Sr$_2$In$_2$O$_5$ (C2/m, #12) / r2SCAN / formation energy from the elements: -2.3 eV/atom
VFeRh$_2$ (I4/mmm, #139) / r2SCAN / average atomic basin volume of vanadium from Bader analysis: 9.4 Å³ / average atomic basin volume of iron from Bader analysis: 10.8 Å³ / average atomic basin volume of rhodium from Bader analysis: 16.4 Å³
CuMnGaS$_4$ (P4$_1$22, #91) / r2SCAN / E$_{hull}$: 36 meV per atom / E$_{coh}$ per atom: 3.82 eV/atom / mass density: 4.34 g/cm3
GaAl$_2$As$_3$ (Pm, #6), neutral As monovacancy (site 1 of 6), 24 atoms per supercell, pure elements as reference / optB88-vdW (remark: doubtful: it includes the strain energy of another functional's geometry) / ΔE$_f$: 3.0 eV